Simulation summary

Within r²SCAN, Eu(SeO3)Cl [Pnma] (at 300 kelvin) is found to have a single-grain lattice thermal conductivity κl (a axis, 100 nm grain) of 0.58 W/m·K, a b-axis κph within one 100 nm crystallite of 1.5 W/m·K and an intragranular κ_lat along the c axis (grain size 100 nm) of 1.1 W/m·K. Within HSE06, Rb2NiPt2Se4 [Fmmm] is found to have a theoretical electronic band gap of 1.55 eV. LaCu2Ga2 [I4/mmm] was studied in r²SCAN, where its magnitude of CQ(Cu) equals 6.52 MHz, its highest NQR transition frequency for Cu equals 3.26 MHz, its electric field gradient Vzz at Ga equals -5.56 ×10²¹ V/m², its ηQ(Ga) equals 0.00, its magnitude of CQ(Ga) equals 23.0 MHz and its highest NQR transition frequency for Ga equals 11.5 MHz. La3Au3Bi2SbH3 [R3] was studied in PBEsol (remark: doubtful), where its static k value equals 39.6.